DFT results

compound & symmetry & method & result \\
\hline
C4H4CuIN2S & P-1 & r2SCAN+rVV10 & elastic constant (C24) 1.6 GPa; elastic constant (C25) -0.9 GPa; elastic constant (C26) -10.3 GPa; elastic constant (C34) 1.9 GPa; elastic constant (C35) 3.4 GPa; elastic constant (C36) -2.6 GPa \\
intermetallic Ca$_{3}$Ga$_{2}$Al$_{4}$ & C2/m & DFT (r2SCAN) & elastic constant (C44) 44.8 GPa; elastic constant (C55) 29.5 GPa; elastic constant (C66) 47.8 GPa; elastic constant (C15) -7.0 GPa; elastic constant (C25) -4.7 GPa; elastic constant (C35) -20.9 GPa \\
intermetallic Fe$_{6}$Al$_{5}$ & C2/m & DFT (r2SCAN) & elastic constant (C11) 260 GPa; elastic constant (C12) 97.3 GPa; elastic constant (C13) 80.1 GPa; elastic constant (C22) 209 GPa; elastic constant (C23) 96.0 GPa; elastic constant (C33) 232 GPa \\
CaPdSi (calcium palladium silicide) & Imm2 & DFT (r2SCAN) & elastic constant (C11) 162 GPa; elastic constant (C12) 51.1 GPa; elastic constant (C13) 83.6 GPa; elastic constant (C22) 144 GPa; elastic constant (C23) 54.8 GPa; elastic constant (C33) 135 GPa \\
ZrTaSb (zirconium tantalum antimonide) & I4/mmm & DFT (r2SCAN) & elastic constant (C11) 165 GPa; elastic constant (C12) 139 GPa; elastic constant (C13) 98.2 GPa; elastic constant (C33) 274 GPa; elastic constant (C44) 41.1 GPa; elastic constant (C66) 133 GPa \\
ReP$_{4}$ (rhenium phosphide) & Pbca & DFT (r2SCAN) & elastic constant (C44) 185 GPa; elastic constant (C55) 95.9 GPa; elastic constant (C66) 123 GPa \\
intermetallic Tm$_{2}$Os$_{3}$Ga$_{10}$ & P4/mbm & DFT (r2SCAN) & elastic constant (C11) 265 GPa; elastic constant (C12) 70.0 GPa; elastic constant (C13) 101 GPa; elastic constant (C33) 219 GPa; elastic constant (C44) 104 GPa; elastic constant (C66) 80.6 GPa \\
Ti6Mn5Co & Immm & DFT (r2SCAN) & elastic constant (C44) 60.8 GPa; elastic constant (C55) 87.9 GPa; elastic constant (C66) 59.1 GPa \\